Computed values

When ThPoS (space group Pnma) is calculated with r2SCAN+rVV10 shifted to the HSE06 gap, the theoretical onset above band gap is 0.43 eV, the onset of direct absorption at 10 per μm is 2.13 eV, the direct absorption at 589 nm is 9.1 per μm and the efficiency of an ideal solar cell 0.5 μm thick by direct absorption is 13.9 %.

We ran r2SCAN shifted to the HSE06 gap on La3BiO3 (space group C2/m) and found that its theoretical onset above band gap is 0.26 eV, its onset of direct absorption at 10 per μm is 1.67 eV and its efficiency of an ideal solar cell 0.5 μm thick by direct absorption is 25.2 %.

We ran r2SCAN+rVV10 shifted to the HSE06 gap on Cs2NiCrS4 (space group Fddd) and found that its theoretical onset above band gap is 0.27 eV, its onset of direct absorption at 10 per μm is 1.86 eV and its efficiency of an ideal solar cell 0.5 μm thick by direct absorption is 22.9 %.

We ran r2SCAN+rVV10 shifted to the HSE06 gap on Pu₂OSeBr₂ (space group Pmc2₁) and found that its theoretical onset above band gap is 0.03 eV, its onset of direct absorption at 10 per μm is 2.10 eV, its direct absorption at 589 nm is 10 per μm and its efficiency of an ideal solar cell 0.5 μm thick by direct absorption is 23.6 %.

We ran r2SCAN shifted to the HSE06 gap on HfH₂Po (space group R3m) and found that its theoretical onset above band gap is 0.58 eV, its onset of direct absorption at 10 per μm is 1.20 eV, its direct absorption at 589 nm is 44 per μm and its efficiency of an ideal solar cell 0.5 μm thick by direct absorption is 11.1 %.

When gallium(III) sulfide (space group Cmc2₁) is calculated with r2SCAN+rVV10 shifted to the HSE06 gap, the theoretical onset above band gap is 0.12 eV, the onset of direct absorption at 10 per μm is 3.66 eV, the direct absorption at 589 nm is 0.00 per μm and the efficiency of an ideal solar cell 0.5 μm thick by direct absorption is 7.1 %.

We ran r2SCAN+U shifted to the HSE06 gap on Ni₂MgO₄ (space group I4₁/amd) and found that its theoretical onset above band gap is 0.38 eV, its onset of direct absorption at 10 per μm is 2.31 eV, its direct absorption at 589 nm is 0.00 per μm and its efficiency of an ideal solar cell 0.5 μm thick by direct absorption is 14.6 %.